Simulation summary

With DFT-r2SCAN, we obtain for Hf₃Ti₂W (Cmmm, #65) a unit cell volume of 234.4 Å³ and a number of formula units Z of 2. Calculations on InBr₃ (P6₃/m, #176) with BLYP (remark: doubtful: it relaxed to a cell whose proportions differ from the given one's by over 8%) yield a volume of the conventional unit cell of 387.4 Å³ and a number of formula units Z of 2. Calculations on La₂Pd₂Ga (C2/m, #12) with DFT-r2SCAN yield a conventional cell volume of 473.2 Å³ and a number of formula units Z of 4. Calculations on Al₂AsSb (P3m1, #156) with PET-MAD-S 1.6 (machine-learned potential) yield a unit cell volume of 104.8 Å³ and a number of formula units Z of 1. With vdW-DF2, we obtain for MnC₂N₂SeS (Cm, #8) (remark: not the ground state) a unit cell volume (14 atoms) of 282.1 Å³. With DFT-PBEsol, we obtain for B₂AsSb (P4̄m2, #115) a cell volume of 62.89 Å³ and a number of atoms in the cell of 4. Calculations on Li₃ClBr₂ (Imm2, #44) with r2SCAN+SOC yield a conventional cell volume of 280.8 Å³ and a number of formula units Z of 2. With DFT-r2SCAN, we obtain for Mg₂HgZn₃O₆ (P3m1, #156) a cell volume V of 150.9 Å³ and a number of formula units Z of 1. With r2SCAN+SOC, we obtain for Ba2SrGa (P4/mmm) a unit cell volume (4 atoms) of 188.6 Å³ and a volume per atom of 47.16 Å³. With DFT-r2SCAN, we obtain for FeGe₂ (Fm3̄m, #225) a unit-cell volume (Z = 4) of 193.2 Å³ and a volume per atom of 16.10 Å³. Calculations on NaCuO2 (C2/m) with MACE-MPA-0 (machine-learned potential) yield a unit cell volume of 98.57 Å³ and a number of atoms in the cell of 8. Calculations on HfZrTi2Se8 (Pmm2) with GFN1-xTB (tight binding) (remark: doubtful: it relaxed to a cell whose proportions differ from the given one's by over 8%) yield a cell volume of 274.7 Å³ and a number of formula units Z of 1. With DFT-r2SCAN, we obtain for Y₁₁Ni₄In₉ (Cmmm, #65) a unit cell volume of 1135 Å³ and a number of formula units Z of 2. With DFT-r2SCAN, we obtain for Ru₂AgCu₄ (R3m, #160) a unit cell volume (hexagonal axes, 21 atoms) of 274.9 Å³ and a volume per atom of 13.09 Å³. Calculations on LaNi₂Sb₂ (I4/mmm, #139) with SevenNet-0 (machine-learned potential) yield a volume of the unit cell (10 atoms) of 209.1 Å³. With PET-OMat-S (machine-learned potential), we obtain for Ti₂CoCu (I4/mmm, #139) a unit cell volume of 221.7 Å³ and a number of atoms in the cell of 16. With DFT (LDA), we obtain for NaAlI₄ (I4̄, #82) a unit cell volume of 481.2 Å³ and a number of formula units Z of 2. With PET-OMat-S (machine-learned potential), we obtain for Zr₃MoRh₂ (P4/mmm, #123) a unit cell volume of 108.8 Å³, a number of atoms in the cell of 6 and a volume per atom of 18.13 Å³. With r2SCAN+SOC, we obtain for Fr2MgH4 (I4/mmm) a volume of the unit cell of 287.2 Å³, a number of formula units Z of 2 and a volume per atom of 20.51 Å³. Calculations on C₁₃H₁₃AgN₄O₄S (P1̄, #2) with r2SCAN+rVV10 yield a unit cell volume of 708.5 Å³, a number of atoms in the cell of 72 and a volume per atom of 9.840 Å³. Calculations on W₂AlB₂ (Cmmm, #65) with DFT-PBEsol yield a volume of the conventional unit cell (10 atoms) of 110.1 Å³. Calculations on Na₁₂Ag₃GaCl₁₆ (Im3̄m, #229) with r2SCAN+rVV10 yield a unit cell volume of 1392 Å³ and a number of atoms in the cell of 64. With DFT-r2SCAN, we obtain for Y₂HfS₅ (C2/c, #15) a volume of the unit cell (Z = 4) of 793.3 Å³. With r2SCAN+rVV10, we obtain for CrB₃₁N₃₂ (Imm2, #44) a unit cell volume of 1149 Å³, a number of atoms in the cell of 128 and a volume per atom of 8.980 Å³. With DFT-r2SCAN, we obtain for BaAu₁₁Ge (C2/m, #12) a cell volume of 513.8 Å³ and a number of atoms in the cell of 26. With DFT-r2SCAN, we obtain for Hf₆C₅ (C2/m, #12) a unit-cell volume (22 atoms) of 298.9 Å³ and a volume per atom of 13.59 Å³. Calculations on ordered Ta₀.₅Nb₀.₅HfGe₂ (Pmmm, #47) with PET-OMat-S (machine-learned potential) yield a unit cell volume (8 atoms) of 144.0 Å³. Calculations on Cs₃CoCl₅ (I4/mcm, #140) with r2SCAN+U yield a cell volume V (Z = 4) of 1251 Å³ and a volume per atom of 34.74 Å³. Calculations on Ga2S2Se (Imm2) with DFT-PBEsol yield a volume of the conventional unit cell (10 atoms) of 222.1 Å³ and a volume per atom of 22.21 Å³. Calculations on AlGe (P21/c) with DFT-r2SCAN yield a unit cell volume (8 atoms) of 168.2 Å³. Calculations on Ba₂CBi (Pbam, #55) with r2SCAN+rVV10 yield a cell volume V (Z = 4) of 613.0 Å³. With DFT-PBEsol, we obtain for CaCd₂Sb₂ (P3̄m1, #164) a conventional cell volume of 139.6 Å³, a number of atoms in the cell of 5 and a volume per atom of 27.92 Å³.